First-principles data

At the PET-MAD-S 1.6 (machine-learned potential) level, Mo3PtGeSi3 [P4mm, tetragonal] shows a lowest optical phonon at the zone centre (negative if imaginary) of 46.74 cm⁻¹.

According to r2SCAN+rVV10 with HSE06 band edges, Sr3GeO(100) with a Ge(110) overlayer has a valence offset (film less substrate) of -0.121 eV and a conduction offset (film less substrate) of -0.108 eV.